Computed values

Q: What does r2SCAN+rVV10 give for Ba2PtZn (R3m, No. 160)?
A: The field gradient Vzz (Zn) is 9.33 ×10²¹ V/m², the field gradient's asymmetry (Zn) is 0.00, the quadrupole coupling size (Zn) is 27.5 MHz and the highest NQR line (Zn) is 8.26 MHz.

Q: What does DFT-r2SCAN give for Sc3RhAg (Cmcm)?
A: The field gradient Vzz (Rh) is -0.92 ×10²¹ V/m², the field gradient's asymmetry (Rh) is 0.00, the field gradient Vzz (Ag) is -2.63 ×10²¹ V/m² and the field gradient's asymmetry (Ag) is 0.00.

Task: estimate the DFT-r2SCAN result for YMoN2 (Pnma, No. 62).
Answer: field gradient Vzz (Y) 3.13 ×10²¹ V/m², field gradient's asymmetry (Y) 0.50, field gradient Vzz (Mo) -9.25 ×10²¹ V/m², field gradient's asymmetry (Mo) 0.38, quadrupole coupling size (Mo) 4.92 MHz and highest NQR line (Mo) 1.44 MHz

Task: estimate the DFT-r2SCAN result for Sc5MgPd4 (P4/mmm).
Answer: field gradient Vzz (Mg) -0.17 ×10²¹ V/m², field gradient's asymmetry (Mg) 0.00, quadrupole coupling size (Mg) 0.830 MHz and highest NQR line (Mg) 0.249 MHz

Task: estimate the r2SCAN+rVV10 result for Ag2ZnCl5 (C2/c, No. 15).
Answer: field gradient Vzz (Zn) -1.41 ×10²¹ V/m², field gradient's asymmetry (Zn) 0.93, quadrupole coupling size (Zn) 4.15 MHz and highest NQR line (Zn) 1.11 MHz

Task: estimate the DFT-r2SCAN result for UAl (Pmma, No. 51).
Answer: field gradient Vzz (Al) 0.94 ×10²¹ V/m², field gradient's asymmetry (Al) 0.85, quadrupole coupling size (Al) 3.32 MHz and highest NQR line (Al) 0.901 MHz

Task: estimate the DFT-r2SCAN result for FeGa2Se3S (P1, No. 1).
Answer: field gradient Vzz (Fe) 13.2 ×10²¹ V/m², field gradient's asymmetry (Fe) 0.90, field gradient Vzz (S) -9.63 ×10²¹ V/m², field gradient's asymmetry (S) 0.69, quadrupole coupling size (S) 16.2 MHz and highest NQR line (S) 8.69 MHz

Task: estimate the DFT-r2SCAN result for Zr10Al3Sb3 (P-62m, No. 189).
Answer: field gradient Vzz (Al) 2.11 ×10²¹ V/m², field gradient's asymmetry (Al) 0.75, quadrupole coupling size (Al) 7.46 MHz, highest NQR line (Al) 2.06 MHz, field gradient Vzz (Sb) 10.5 ×10²¹ V/m² and field gradient's asymmetry (Sb) 0.93

Q: What does DFT-r2SCAN give for UNi4Sn (F-43m, No. 216)?
A: The field gradient Vzz (Ni) is -5.83 ×10²¹ V/m², the field gradient's asymmetry (Ni) is 0.02, the quadrupole coupling size (Ni) is 22.8 MHz, the highest NQR line (Ni) is 11.4 MHz, the field gradient Vzz (Sn) is 1.28 ×10²¹ V/m² and the field gradient's asymmetry (Sn) is 0.00.

Task: estimate the DFT-r2SCAN result for ScNi4Cd (F-43m).
Answer: field gradient Vzz (Sc) 0.00 ×10²¹ V/m², field gradient Vzz (Ni) -2.00 ×10²¹ V/m², field gradient's asymmetry (Ni) 0.00, quadrupole coupling size (Ni) 7.83 MHz, highest NQR line (Ni) 3.91 MHz and field gradient Vzz (Cd) 0.00 ×10²¹ V/m²

Q: What does r2SCAN+rVV10 give for Ba3YTe4 (Cmmm, No. 65)?
A: The field gradient Vzz (Y) is -1.06 ×10²¹ V/m² and the field gradient's asymmetry (Y) is 0.64.

Q: What does DFT-r2SCAN give for Zr3Ge (I-4, No. 82)?
A: The field gradient Vzz (Ge) is 3.73 ×10²¹ V/m², the field gradient's asymmetry (Ge) is 0.49, the quadrupole coupling size (Ge) is 17.7 MHz and the highest NQR line (Ge) is 2.89 MHz.

Task: estimate the DFT-r2SCAN result for Y3ONS2 (C2/m, No. 12).
Answer: field gradient Vzz (O) -1.41 ×10²¹ V/m², field gradient's asymmetry (O) 0.89, quadrupole coupling size (O) 0.875 MHz, highest NQR line (O) 0.236 MHz, field gradient Vzz (N) -1.73 ×10²¹ V/m² and field gradient's asymmetry (N) 0.33

Q: What does DFT-r2SCAN give for Sc3CoC4 (Immm, No. 71)?
A: The field gradient Vzz (Co) is 1.48 ×10²¹ V/m², the field gradient's asymmetry (Co) is 0.28, the quadrupole coupling size (Co) is 15.0 MHz, the highest NQR line (Co) is 3.20 MHz, the field gradient Vzz (C) is 1.55 ×10²¹ V/m² and the field gradient's asymmetry (C) is 0.76.

Q: What does DFT-r2SCAN give for BaMgZnGa (R3m)?
A: The field gradient Vzz (Ga) is 2.25 ×10²¹ V/m², the field gradient's asymmetry (Ga) is 0.00, the quadrupole coupling size (Ga) is 9.31 MHz and the highest NQR line (Ga) is 4.66 MHz.

Task: estimate the DFT-r2SCAN result for Mg3Ni2CuIn3 (P-62m, No. 189).
Answer: field gradient Vzz (In) 4.16 ×10²¹ V/m², field gradient's asymmetry (In) 0.82, quadrupole coupling size (In) 77.7 MHz and highest NQR line (In) 12.2 MHz

Q: What does DFT-r2SCAN give for YCo(CN)6 (P6_3/mmc, No. 194)?
A: The field gradient Vzz (C) is -5.65 ×10²¹ V/m², the field gradient's asymmetry (C) is 0.05, the field gradient Vzz (N) is -5.36 ×10²¹ V/m², the field gradient's asymmetry (N) is 0.01, the quadrupole coupling size (N) is 2.65 MHz and the highest NQR line (N) is 1.99 MHz.

Task: estimate the DFT-r2SCAN result for AgGa2O2(PO4) (C2/c, No. 15).
Answer: field gradient Vzz (P) 0.21 ×10²¹ V/m² and field gradient's asymmetry (P) 0.31

Q: What does r2SCAN+U give for LiHgPu2O8 (Cmmm, No. 65)?
A: The field gradient Vzz (Li) is -0.25 ×10²¹ V/m², the field gradient's asymmetry (Li) is 0.45, the quadrupole coupling size (Li) is 0.246 MHz and the highest NQR line (Li) is 0.127 MHz.

Task: estimate the DFT-r2SCAN result for BaPt2Al2 (P2_1/c, No. 14).
Answer: field gradient Vzz (Ba) 9.21 ×10²¹ V/m², field gradient's asymmetry (Ba) 0.95, quadrupole coupling size (Ba) 52.6 MHz and highest NQR line (Ba) 30.0 MHz

Q: What does DFT-r2SCAN give for V4GaC2P (P-6m2, No. 187)?
A: The field gradient Vzz (P) is -3.85 ×10²¹ V/m² and the field gradient's asymmetry (P) is 0.00.

Q: What does DFT-r2SCAN give for SrY3Ag4 (P4/mmm, No. 123)?
A: The field gradient Vzz (Sr) is -0.48 ×10²¹ V/m², the field gradient's asymmetry (Sr) is 0.00, the quadrupole coupling size (Sr) is 3.51 MHz, the highest NQR line (Sr) is 0.584 MHz, the field gradient Vzz (Ag) is 3.17 ×10²¹ V/m² and the field gradient's asymmetry (Ag) is 0.68.

Q: What does r2SCAN+rVV10 give for K4OI2 (I4/mmm, No. 139)?
A: The field gradient Vzz (O) is 0.41 ×10²¹ V/m², the field gradient's asymmetry (O) is 0.00, the quadrupole coupling size (O) is 0.256 MHz, the highest NQR line (O) is 0.077 MHz, the field gradient Vzz (I) is -1.94 ×10²¹ V/m² and the field gradient's asymmetry (I) is 0.00.

Task: estimate the DFT-r2SCAN result for Y2CuSn4 (Amm2, No. 38).
Answer: field gradient Vzz (Cu) 0.12 ×10²¹ V/m², field gradient's asymmetry (Cu) 0.25, quadrupole coupling size (Cu) 0.656 MHz and highest NQR line (Cu) 0.332 MHz